When a (311)-oriented surface of orthorhombic Mg₃Zr₂O₇ (Cmcm, orthorhombic) is calculated with r²SCAN (remark: perhaps lowered by a distortion), the γ_surf is 1.14 J/m². We ran r²SCAN on the (100) surface of W2MnB2 (P4/mbm) (ending in half a plane of Mn over B) and found that its γ_surf is 3.27 J/m².